When SnVGe2 [P-4m2] is calculated with PBEsol, the volume of the conventional unit cell is 101.3 Å³ and the number of formula units Z is 1.
When trigonal Ni₃Sr₂ [P3̄m1, trigonal] is calculated with PET-OMat-S (machine-learned potential), the volume of the unit cell (5 atoms) is 123.1 Å³ and the volume per atom is 24.63 Å³.
We ran PET-OMat-S (machine-learned potential) on cubic FeK₃F₆ [Fm3̄m, cubic] and found that its unit-cell volume is 711.3 Å³ and its number of atoms in the cell is 40.
We ran r2SCAN on orthorhombic Hf₄MgSr₂₃O₃₂ [Cmmm, orthorhombic] and found that its unit cell volume is 2050 Å³, its number of atoms in the cell is 120 and its volume per atom is 17.08 Å³.
We ran r2SCAN+U on tetragonal CuCsO [I4₁/acd, tetragonal] and found that its unit-cell volume (48 atoms) is 1153 Å³ and its volume per atom is 24.02 Å³.
When trigonal PbSi₅CGe₅ [P3m1, trigonal] is calculated with PET-OMAD-S (machine-learned potential) (remark: doubtful: it relaxed to a cell whose proportions differ from the given one's by over 8%), the unit cell volume is 247.1 Å³ and the number of atoms in the cell is 12.
We ran r2SCAN on HgZn3S3Te [Cm] and found that its conventional cell volume is 370.0 Å³ and its number of formula units Z is 2.
We ran r2SCAN on tetragonal Pt₉Pd₂Nb [P4/mmm, tetragonal] and found that its cell volume (12 atoms) is 184.1 Å³ and its volume per atom is 15.34 Å³.
We ran MACE-MPA-0 (machine-learned potential) on cubic perovskite calcium tin oxide and found that its cell volume is 67.30 Å³, its number of formula units Z is 1 and its volume per atom is 13.46 Å³.
When tetragonal ZrIn₂MgN₄ [I4̄2m, tetragonal] is calculated with PBEsol, the volume of the unit cell is 236.1 Å³, the number of atoms in the cell is 16 and the volume per atom is 14.76 Å³.
When tetragonal Pt₃Ir [P4/mmm, tetragonal] is calculated with PBE, the volume of the conventional unit cell is 61.33 Å³, the number of formula units Z is 1 and the volume per atom is 15.33 Å³.
When tetragonal Pd₃Fe [I4/mmm, tetragonal] is calculated with PBEsol, the unit cell volume is 111.8 Å³ and the number of atoms in the cell is 8.
When CsI [Fm-3m] is calculated with r2SCAN, the volume of the unit cell (Z = 4) is 472.9 Å³ and the volume per atom is 59.11 Å³.
We ran HSE06 on FeMn2CoAl2 [I4/mmm] and found that its unit cell volume is 332.7 Å³, its number of atoms in the cell is 24 and its volume per atom is 13.86 Å³.
We ran r2SCAN on stannite-type ZnCu₂SiTe₄ and found that its volume of the conventional unit cell (16 atoms) is 425.4 Å³ and its volume per atom is 26.59 Å³.
When rhombohedral indium gallium zinc oxide [R3m, rhombohedral] is calculated with PET-OMAD-S+D3(BJ) (machine-learned potential), the volume of the unit cell (hexagonal axes) is 241.8 Å³, the number of atoms in the cell is 21 and the volume per atom is 11.52 Å³.
When hcp elemental silver [P6₃/mmc, hexagonal] is calculated with PBEsol, the unit cell volume (2 atoms) is 33.39 Å³ and the volume per atom is 16.70 Å³.
We ran HSE06 on Cr3Au [Pm-3n] and found that its unit cell volume is 100.9 Å³, its number of formula units Z is 2 and its volume per atom is 12.61 Å³.
When hexagonal Mo₄Zr₉Si [P6₃/mmc, hexagonal] is calculated with r2SCAN, the volume of the unit cell is 578.2 Å³ and the number of atoms in the cell is 28.
We ran r2SCAN on chalcopyrite magnesium germanium diarsenide and found that its cell volume V (16 atoms) is 394.4 Å³.
We ran HSE06 on GaTiTaO6 [P42nm] and found that its cell volume V (Z = 2) is 191.5 Å³.
When hexagonal PtNiCo₄ [P6/mmm, hexagonal] is calculated with r2SCAN, the cell volume V is 70.62 Å³, the number of formula units Z is 1 and the volume per atom is 11.77 Å³.
When LiCuSO4 [I-4] is calculated with PBEsol+D3(BJ), the volume of the unit cell is 162.7 Å³ and the number of formula units Z is 2.
We ran HSE06+D3 on monoclinic ScSb₃Se₄Te₂ [Pm, monoclinic] and found that its volume of the conventional unit cell is 281.6 Å³, its number of formula units Z is 1 and its volume per atom is 28.16 Å³.
We ran r2SCAN on tetragonal Ta₄CuNa₃O₁₂ [P4₂/nmc, tetragonal] and found that its cell volume is 456.4 Å³, its number of atoms in the cell is 40 and its volume per atom is 11.41 Å³.
When triclinic Mo₂V₄O₁₃ [P1, triclinic] is calculated with r2SCAN+U, the volume of the unit cell (Z = 1) is 235.6 Å³.
When monoclinic PuHgLi₂Cl₈ [P2/m, monoclinic] is calculated with r2SCAN+rVV10, the conventional cell volume (12 atoms) is 290.9 Å³.
When IrBiTe [P213] is calculated with r2SCAN, the volume of the unit cell is 283.6 Å³ and the number of formula units Z is 4.
We ran SevenNet-l3i5 (machine-learned potential) on tetragonal GaAlNa₂Se₄ [I4̄2m, tetragonal] and found that its volume of the unit cell is 379.5 Å³ and its number of formula units Z is 2.
When orthorhombic Zn₃MgO₄ [Amm2, orthorhombic] is calculated with vdW-DF-cx, the unit cell volume is 192.4 Å³ and the number of formula units Z is 2.
We ran RPBE on rock-salt ZrN [Fm-3m] and found that its unit cell volume is 98.48 Å³, its number of atoms in the cell is 8 and its volume per atom is 12.31 Å³.
We ran PBEsol on cubic PdV₃N [Pm3̄m, cubic] and found that its unit cell volume (Z = 1) is 58.87 Å³.